{"compound": "orthorhombic GeNF", "space_group": "#36", "method": "r²SCAN and r²SCAN+rVV10", "electronic permittivity": 3.37, "ionic permittivity": 3.43, "refractive index": 1.84, "birefringence": 0.284, "reflectance below the gap": 0.087, "electronic polarisability [Å³ per formula unit]": 4.00}
{"compound": "trigonal cesium hexafluorotitanate", "space_group": "#164", "method": "r2SCAN", "electronic permittivity": 2.36, "ionic permittivity": 4.73, "refractive index": 1.54, "birefringence": 0.029, "reflectance below the gap": 0.045, "electronic polarisability [Å³ per formula unit]": 12.4}